First-principles data

formula & space group & system & functional & remark & result \\
\hline
R-3m SrCN2(11-20) on I-42d ZnCN2(110) & - & - & r²SCAN+rVV10 & - & work per unit area to separate the interface into two free surfaces 1.11 J/m^2; shortest distance across the interface 1.99 angstrom; dipole potential step across the interface -1.95 eV \\
Si13C & Imm2 & at 20 GPa & SCAN & - & calculated energy gap 0.00 eV \\
melt-quenched amorphous tantalum niobium tungsten oxide (Nb/(Ta+Nb+W) = 0.32, W/(Ta+Nb+W) = 0.18) & - & - & r²SCAN+rVV10 & a learned potential made the glass & dens. 5.855 g cm⁻³; E 72.608 GPa; mean cation coordination number 5.506; average nearest-neighbor bond length 1.938 angstrom; formation energy E$_{f}$ -2.794 eV atom⁻¹ \\
Sr$_{3}$NiIn$_{3}$Ge$_{2}$ & P-62m & - & r²SCAN & - & formation energy -0.51 eV atom⁻¹ \\
SrCaY2S4 & P2/m & - & HSE & - & calculated energy gap 0.00 eV \\
MgCdTe$_{2}$ & P3m1 & $\mathrm{Ni_{Mg}}$ defect, at the allowed chemical potentials that minimize its formation energy & r²SCAN+rVV10 with HSE06 band edges & - & defect formation enthalpy with the Fermi energy at midgap 0.96 eV \\
BaCoSiO4 & P63 & - & r²SCAN+U & - & V/N 14.9 Å³ per atom \\
Al$_{4}$NbC$_{5}$ & I4/m & same cell size and shape as Hf$_{4}$NbC$_{5}$ & r²SCAN & - & DOS within ~0.2 eV of E$_{F}$ 0.536 states/eV per atom \\
CaPtAl (100) & P4/nmm & film thickness 6.3 Å & HSE & doubtful & DOS within ~0.2 eV of E$_{F}$ 0.302 states/eV per atom \\
NbMnCoAl & F-43m & - & r²SCAN & - & average electron effective mass 1.70 m_0 \\
CoPdAs & P-62m & - & linear response in r²SCAN & - & electron-phonon coupling constant λ (r2SCAN) 0.16 \\
U2Cu4As5 & I4/mmm & - & r²SCAN & - & Fermi-level density of states g(E$_{F}$) in the presence of SOC 0.55 per eV per atom \\
BeMnO2 & Pna21 & - & HSE & - & net magnetic moment μ 0.00 μ_B/atom \\
CaLaMg$_{2}$Au$_{4}$ & R-3m & - & r²SCAN & - & La quadrupolar coupling constant C$_{Q}$ (absolute value) 34.8 MHz; highest ν$_{NQR}$(La) 7.45 MHz; V$_{zz}$(Mg) 2.33 ×10²¹ V/m²; quadrupole asymmetry parameter for magnesium 0.00; Mg quadrupolar coupling constant C$_{Q}$ (absolute value) 11.2 MHz; highest ν$_{NQR}$(Mg) 3.36 MHz \\
BeSiAsP & Cc & n-type carriers & HSE06 with spin–orbit coupling & - & absolute Seebeck coefficient S(T = 600 K) at doping level N = 1e+18 cm⁻³ -582 μV/K; absolute Seebeck coefficient S(T = 600 K) at doping level N = 1e+19 cm⁻³ -384 μV/K; absolute Seebeck coefficient S(T = 600 K) at doping level N = 1e+20 cm⁻³ -196 μV/K; absolute Seebeck coefficient S(T = 600 K) at doping level N = 1e+21 cm⁻³ -67 μV/K \\
Sb$_{2}$XeF$_{12}$ & P2$_{1}$ & - & r²SCAN+rVV10 & - & avg. Bader charge (Sb) 3.39 e; avg. Bader charge (Xe) 1.34 e; avg. Bader charge (F) -0.68 e \\
Y$_{2}$ZrBi$_{2}$Se (10-12) & P6$_{3}$/mmc & - & r²SCAN & perhaps lowered by a distortion & surface energy γ 0.83 J/m^2 \\
Ti$_{2}$MoAl (110) & P4/mmm & film thickness 6.8 Å & GGA-PBEsol & - & calculated energy gap 0.00 eV \\
Ba2TeSe2 & I4/mmm & Cl on Se's site & r²SCAN+rVV10 with HSE06 band edges & - & zero-phonon line for hole capture in charge state 0 1.16 eV; Franck–Condon relaxation energy on hole trapping by the 0 charge state 0.93 eV; mean phonon energy ħω for hole capture at q = 0 16 meV; lower-bound Huang-Rhys factor for capture of a hole by the defect with charge 0 58.3; classical NMP hole-capture barrier (initial charge state 0) 0.01 eV \\
Ba2TeH2 & I4/mmm & - & DFT-LDA & doubtful & hole effective mass (harmonic mean over directions) 0.769 m_0 \\
InGaZnO4 & P2/m & Zn on Ga's site, an ordered alloy & r²SCAN & - & transition level ε(+1/0) measured from the VBM -0.11 eV; transition level ε(0/-1) measured from the VBM 0.21 eV \\
BiPt$_{2}$Se$_{3}$ & P-3m1 & - & r²SCAN+rVV10 & - & Fermi-level density of states g(E$_{F}$) in the presence of SOC 0.35 per eV per atom \\
Au$_{3}$ZnGa$_{2}$ & Pmmn & - & r²SCAN & - & modulus of elasticity in shear 36.3 GPa; E 97.3 GPa; Poisson's ratio 0.34; crystallographic density D$_{x}$ 13 g cm⁻³; bulk modulus (K) 95.8 GPa; elastic anisotropy index Aᵁ 2.2 \\
Mg3CdTe4 & P-43m & Ni on Mg's site & r²SCAN+rVV10 with HSE06 band edges & - & spectral width of the emission at T = 300 K (h⁺ capture, initial q = -1) 0.25 eV \\